Calculated properties

MnWO4 (space group P63mc) was studied in PBE, where its volume of the unit cell equals 332.3 Å³ and its number of formula units Z equals 2. Li2GeTe3 (space group Cc) was studied in PBEsol, where its cell volume equals 665.8 Å³ and its number of atoms in the cell equals 24. Within r²SCAN+U, Mg5V3O8 (space group Amm2) is found to have a unit cell volume of 307.5 Å³, a number of atoms in the cell of 32 and a volume per atom of 9.610 Å³. Within LDA, L12 AuCu3 (space group Pm-3m) is found to have a volume of the conventional unit cell (Z = 1) of 49.60 Å³. Within TPSS, YMo2Al4 (space group I4/mmm) is found to have a volume of the unit cell (Z = 2) of 240.4 Å³. Within PBEsol, Pt3ZnGa8 (space group Pm-3m) is found to have a unit cell volume of 208.8 Å³ and a number of formula units Z of 1. Within LDA, Hf2PdN (space group R-3m) is found to have a unit cell volume (hexagonal axes, Z = 3) of 173.9 Å³. Within PBEsol, SnGe3Se3Te (space group Amm2) is found to have a unit-cell volume of 384.7 Å³, a number of formula units Z of 2 and a volume per atom of 24.05 Å³.